Crystal; Space group; Functional; Result
CuSe₂O₅; C2/c, No. 15; r2SCAN; conventional cell volume (32 atoms) 503.4 Å³
In₄GaNSb₄; Cm, No. 8; MACE-MPA-0 (machine-learned potential); "cell volume 591.6 Å³; number of formula units Z 2"
CaSnO₂(OH)₂; Fdd2, No. 43; r2SCAN+rVV10; "unit cell volume 652.8 Å³; number of formula units Z 8"
TiCrAs₂; Pmc2₁, No. 26; PBEsol; "conventional cell volume (Z = 2) 128.0 Å³; volume per atom 16.00 Å³"